DFT results

DFT-r2SCAN gives B3AsO6 (space group C2, monoclinic) (remark: signs depend on the cell's orientation) a second harmonic generation (SHG) coefficient d14 of -1.08 pm/V, a second harmonic generation (SHG) coefficient d22 of -1.00 pm/V, a second harmonic generation (SHG) coefficient d23 of 0.91 pm/V and a second harmonic generation (SHG) coefficient d16 of -0.41 pm/V.
DFT-r2SCAN predicts that ordered Mg0.5Zn0.5S (space group R3m, rhombohedral) (remark: signs depend on the cell's orientation) has a second harmonic generation (SHG) coefficient d22 of 5.21 pm/V, a second harmonic generation (SHG) coefficient d33 of -3.53 pm/V and a second harmonic generation (SHG) coefficient d31 of 2.57 pm/V.
DFT-r2SCAN gives GaAl4Sb5 (space group Imm2) (remark: signs depend on the cell's orientation) a second harmonic generation (SHG) coefficient d31 of 92.5 pm/V, a second harmonic generation (SHG) coefficient d32 of -87.5 pm/V and a second harmonic generation (SHG) coefficient d33 of 2.32 pm/V.
DFT-r2SCAN gives BeCdGe2As4 (space group I-4, tetragonal) (remark: signs depend on the cell's orientation) a second harmonic generation (SHG) coefficient d14 of -159 pm/V and a second harmonic generation (SHG) coefficient d31 of -33.2 pm/V.
DFT-r2SCAN gives ordered Cd0.5Zn0.5Te0.25Se0.75 (space group C2, monoclinic) (remark: signs depend on the cell's orientation) a second harmonic generation (SHG) coefficient d23 of -29.8 pm/V, a second harmonic generation (SHG) coefficient d16 of 24.6 pm/V, a second harmonic generation (SHG) coefficient d14 of -20.9 pm/V and a second harmonic generation (SHG) coefficient d22 of -1.71 pm/V.
DFT-r2SCAN predicts that Nb12WO33 (space group C2, monoclinic) (remark: signs depend on the cell's orientation) has a second harmonic generation (SHG) coefficient d22 of 6.67 pm/V, a second harmonic generation (SHG) coefficient d23 of 1.48 pm/V, a second harmonic generation (SHG) coefficient d16 of 0.43 pm/V and a second harmonic generation (SHG) coefficient d14 of -0.17 pm/V.
DFT-r2SCAN gives ordered Cd0.75Zn0.25Te (space group P-43m, cubic) (remark: signs depend on the cell's orientation) a second harmonic generation (SHG) coefficient d14 of 64.6 pm/V.
DFT-r2SCAN gives RbLiCrO4 (space group P31c, trigonal) (remark: signs depend on the cell's orientation) a second harmonic generation (SHG) coefficient d33 of 2.72 pm/V, a second harmonic generation (SHG) coefficient d11 of 1.10 pm/V and a second harmonic generation (SHG) coefficient d31 of -0.94 pm/V.
DFT-r2SCAN predicts that KBPO4F (space group Cc, monoclinic) (remark: signs depend on the cell's orientation) has a second harmonic generation (SHG) coefficient d12 of 0.53 pm/V, a second harmonic generation (SHG) coefficient d13 of -0.40 pm/V, a second harmonic generation (SHG) coefficient d32 of -0.21 pm/V, a second harmonic generation (SHG) coefficient d33 of -0.20 pm/V, a second harmonic generation (SHG) coefficient d11 of 0.19 pm/V and a second harmonic generation (SHG) coefficient d31 of -0.17 pm/V.
DFT-r2SCAN predicts that InGeF7 (space group P21) (remark: signs depend on the cell's orientation) has a second harmonic generation (SHG) coefficient d16 of 0.08 pm/V, a second harmonic generation (SHG) coefficient d14 of 0.06 pm/V, a second harmonic generation (SHG) coefficient d22 of -0.03 pm/V and a second harmonic generation (SHG) coefficient d23 of 0.01 pm/V.